First-principles data

rhombohedral CuAl3 (R-3m, rhombohedral), (11-20) surface, 5.7 Å film / PBE / E_surf: 0.97 J m-2
Pb2TeI2 (P-3m1) / r2SCAN+rVV10 / theoretical VBM–CBM gap: 1.78 eV